{"compound": "La4Ag3Zn", "space_group": "P4/mmm", "method": "PET-OMAD-S (machine-learned potential)", "unit cell volume (8 atoms) [Å³]": 208.8}
{"compound": "RbBrF2", "space_group": "P63/mmc", "method": "DFT (r2SCAN)", "unit cell volume (8 atoms) [Å³]": 216.2, "volume per atom [Å³]": 27.02}
{"compound": "SrAgSn", "space_group": "P-6m2", "method": "DFT (r2SCAN)", "unit cell volume (3 atoms) [Å³]": 83.39, "volume per atom [Å³]": 27.80}
{"compound": "Ga7N3Sb2As2", "space_group": "P1", "method": "PET-OMAD-S (machine-learned potential)", "unit cell volume [Å³]": 253.0, "number of atoms in the cell": 14, "volume per atom [Å³]": 18.07}
{"compound": "UO2Br2", "space_group": "C2/m", "method": "r²SCAN+U", "unit cell volume (40 atoms) [Å³]": 1619}
{"compound": "SbF3", "space_group": "Fm-3m", "method": "DFT-PBE", "unit cell volume (16 atoms) [Å³]": 184.1}
{"compound": "MoPt", "space_group": "Pmma", "method": "EAM (force field)", "unit cell volume [Å³]": 63.82, "number of formula units Z": 2}
{"compound": "NiPtAl2", "space_group": "I-4m2", "method": "vdW-DF3-opt1", "unit cell volume [Å³]": 105.8, "number of atoms in the cell": 8}
{"compound": "matlockite-type PbFBr", "method": "PET-MAD-S 1.6 (machine-learned potential)", "unit cell volume (Z = 2) [Å³]": 135.0}
{"compound": "BaMnGe", "space_group": "P4/nmm", "method": "r²SCAN+rVV10", "unit cell volume (6 atoms) [Å³]": 157.4}
{"compound": "Al3RhGa2", "space_group": "Immm", "method": "hybrid DFT (HSE06)", "unit cell volume [Å³]": 192.6, "number of atoms in the cell": 12, "volume per atom [Å³]": 16.05}
{"compound": "Co2HfSi2", "space_group": "I4/mmm", "method": "DFT (LDA)", "unit cell volume (Z = 2) [Å³]": 126.8, "volume per atom [Å³]": 12.68}